| Compound | Symmetry | Case | Functional | Remark | Result |
|---|---|---|---|---|---|
| Al0.125Ga0.875As/AlAs0.1875P0.8125 heterojunction grown on GaAs(001) | - | - | HSE06+SOC | - | barrier height for electrons going from Al0.125Ga0.875As to AlAs0.1875P0.8125 -0.353 eV; barrier height for holes going from Al0.125Ga0.875As to AlAs0.1875P0.8125 0.768 eV; theoretical energy gap of Al0.125Ga0.875As 1.44 eV; theoretical energy gap of AlAs0.1875P0.8125 1.85 eV |
| Au2SiS3 | Cmc21 | - | HSE06 | - | theoretical single-layer band gap 2.79 eV |
| Sr2RhTaO6 | I4/m, tetragonal | titanium substitutional on tantalum | r²SCAN with HSE06 band edges | further charges may be stable | ZPL energy for electron capture by the 0 charge state 2.58 eV; E_rel (e⁻ capture at q = 0) 0.46 eV; average phonon energy ⟨ħω⟩ for electron trapping at a defect of charge 0 77 meV; lower bound on the HR factor for electron capture at charge 0 6.0; classical electron capture barrier for charge state 0 2.44 eV; emission maximum assuming radiative electron capture by a center of charge 0 2.12 eV |
| tetragonal SrHCl(001)/cubic CaS(100) | - | - | r²SCAN+rVV10 | - | ideal work of separation 0.726 J m-2; shortest film–substrate distance 2.74 Å; potential step due to the interface dipole 0.854 eV |
| Ba3Ag3In8 | Immm, orthorhombic | - | r²SCAN | - | unscreened intraband plasma energy 3.28 eV; unscreened plasma energy (minimum over polarisation directions) 2.99 eV; lowest plasmon energy ħω_pl 10.15 eV; negative of the ratio of the real to the imaginary part of the permittivity at 633 nm 0.24; fraction of incident sunlight absorbed by an opaque specimen 39 %; luminous transmittance of a 10 nm thick film 21 % |
| PuRh3 | Pm-3m | - | r²SCAN | - | avg. Im ε_inter for λ from 800 to 2500 nm 40 |
| Li4Rh | I4/m | - | PBEsol | - | total magnetic moment per atom 0.00 Bohr magnetons per atom |
| amorphous Zr18.18Al18.18O63.64 | - | sulfur substitutional on oxygen, site-averaged | HSE06 | this method failed its lab check; a learned potential made the glass; only 1 of 6 sites gave a value | effective correlation energy U for charge state 0 3.00 eV |
| MgPb3Sn2Se6 | P3m1 | - | PBEsol | - | lowest zone-center optical phonon frequency (negative if imaginary) 30.61 cm-1 |
| TaPd2Au | Pmmm, orthorhombic | - | r²SCAN | - | D(E_F) 0.53 per eV per atom |
| SrCdB2O5 | C2/c | - | PBE0 | - | total magnetic moment per atom 0.00 Bohr magnetons per atom |
| Mg3MoP4 | Pmn21, orthorhombic | +1% uniaxial deformation along [100], cell otherwise fixed | B1WC | - | theoretical smallest direct gap 1.656 eV |
| CuFeRhS4 | P4122 | - | r²SCAN | - | in-plane electron effective mass m*_ab 0.66 mₑ; conduction-band effective mass along c 1.5 mₑ |
| Hf8O13Se3 | P1 | - | r²SCAN, for its lowest face | - | surface energy 0.26 J m-2 |
| ZrTa2Si2 | P4/mbm | - | r²SCAN+SOC | - | formation energy from the elements -0.68 eV/atom |
| SrLaVO4 | I4mm, tetragonal | - | r²SCAN+U | - | per cent change in a-axis length for a unit-cell volume change of 1 per cent 0.34; percentage lattice strain Δc/c at 1% volume dilatation 0.33 |